1. LiCuGe [P-6m2], (0001) surface: r2SCAN surface energy σ 0.60 J m⁻²
2. CoAu3Al6 [P3m1], (11-20) surface, 6.3 Å film: BEEF-vdW (remark: doubtful: it includes the strain energy of another functional's geometry) surface energy σ 1.11 J m⁻²